Simulation summary

At the HSE06 level, Cu2 Ga2 Se3 Te1 (C2) shows a calculated E_g of 1.29 eV.

According to LDA, Cd4 Mn1 Se2 Te3 (Imm2) (remark: not the ground state) has a calculated E_g of 0.00 eV.

According to HSE06, Na3RuH7 (P42/mnm) has a calculated E_g of 4.00 eV.

According to rMS-RPBEl, Ge1 O6 Pb1 Ti2 (Fm-3m) (under 8 GPa pressure) has a calculated E_g of 2.04 eV.

According to PBEsol, NaCl-type BaTe (+1.5% biaxial strain parallel to (001)) has a calculated E_g of 1.43 eV.

According to HSE06, Cd2 Se5 Zn3 (I-4m2) has a calculated E_g of 1.88 eV.

At the r²SCAN level, As2 Pd7 Sc1 (I4/mmm) shows a calculated E_g of 0.00 eV.

According to HISS, Ir10 Nb1 Ta1 (C2/m) has a calculated E_g of 0.00 eV.

According to r²SCAN, Al1 F6 Li1 Rb2 (Fm-3m) has a calculated E_g of 8.66 eV.

According to HSE06, Ag2AlCr2S6 (C2/m) has a calculated E_g of 0.32 eV.

At the r2SCAN+rVV10 level, Ag1 Ir1 Ni2 O6 (R3) (remark: doubtful) shows a calculated E_g of 0.00 eV.

According to TASK, As1 Ca1 Li1 Mg1 Te1 (P3m1) has a calculated E_g of 2.98 eV.